DFT results

compound; space group; method; K0 [GPa]; experiment
Ag2CdGeTe2Se2; Fmm2; r²SCAN+rVV10; 48; -
Mg4Bi2N; I4/mmm; r²SCAN; 60; -
Ta3Ag2; Fmmm; SevenNet-l3i5 (machine-learned potential); 135; -
Y4NiZn3; P4/mmm; r²SCAN; 70; -
Gd3KNa2S6; C2/m; HSE; 45; -
Ca2Pd6Si; R-3m; r²SCAN; 118; -
AgCuAl2S4; I-42m; GGA-PBEsol; 86; -
CaHfS3; Pnma; r²SCAN; 78; -
LuTaO4; C2/m; GGA-PBEsol; 164; -
Ca3Cu2Hg2P4; P-3m1; PET-OMAD-S (machine-learned potential); 65; -
Ti2Pd2InSb; I-42d; r²SCAN; 128; -
FeCoAl4; P4/mmm; GGA-PBEsol; 154; -
UIrGa; P-62m; r²SCAN; 149; -
Cd3ZnS3Te; Cm; Stillinger-Weber (force field); 63; -
clinopyroxene MgGeO3; C2/c; r²SCAN+rVV10; 133; bulk modulus 131 GPa (high-clinoenstatite, elastic wave velocity)
C26H10F2N4S2; P-1; r²SCAN+rVV10; 14; -
CaMg2Al2N4; Cm; r²SCAN; 139; -
Y4Rh2Au; R-3m; r²SCAN; 87; -
PtAg3Cu4; Pmm2; EAM (force field); 122; -
Sc5ZrN4; C2/m; r²SCAN; 150; -
W2Se3S; P-6m2; r²SCAN+rVV10; 54; -
SnPt2Se6; P-3m1; rVV10; 48; -
MgPd8Cu2; C2/m; r²SCAN; 164; -
NbWMo2; P4/mmm; r²SCAN; 261; -
Zn2As3Br; C2/c; PET-MAD-S 1.6+D3(BJ) (machine-learned potential); 49; -
La2PtAuGa4Al8; I4/mmm; r²SCAN; 96; -
Nb11Tc6H; I-4m2; r²SCAN; 227; -
PtSnTe; P213; r²SCAN; 107; -
MnAu4Sn; P4/mmm; r²SCAN; 114; -
LaRh4In6; I-42m; r²SCAN; 104; -
V2WO8; Cm; MACE-MPA-0 (machine-learned potential); 89; -
Ti2SnSi3; C2221; r²SCAN; 126; -